First-principles data

| formula | symmetry | system | theory | result | experiment |
|---|---|---|---|---|---|
| MoTiN2 | R3m, rhombohedral | on the lattice of HfTiN2 | PBEsol | resistivity times mean free path, ρλ (in the basal plane) 12.41 10⁻¹⁶ Ω m²; resistivity times mean free path, ρλ (along c) 17.56 10⁻¹⁶ Ω m² | - |
| NiAs-type lanthanum monoiodide | - | - | LDA (VWN) | density of states within about 0.2 eV of the Fermi level 0.585 states/eV per atom; mean Fermi velocity 3.766 10⁵ m/s | - |
| body-centered cubic sodium | - | - | PBEsol | bulk modulus 8 GPa | bulk modulus = 6.8 GPa (300 K) |
| UTa3C2N2 | P-3m1 | - | r²SCAN | formation energy -1.04 eV/atom | - |